MACE-MPA-0+D3(BJ) (machine-learned potential) predicts that baddeleyite-type TiO2 (P21/c) has a unit cell volume (Z = 4) of 116.1 Å³ and a volume per atom of 9.678 Å³.

r²SCAN gives rhombohedral Hg3BeTe4 (No. 160) a unit cell volume (hexagonal axes, Z = 3) of 774.5 Å³.

r²SCAN predicts that trigonal Ca9In3N2 (No. 164) has a unit cell volume of 374.5 Å³ and a number of atoms in the cell of 14.

PBEsol predicts that A15 Nb3Ga (Pm-3n) has a unit cell volume (8 atoms) of 134.2 Å³.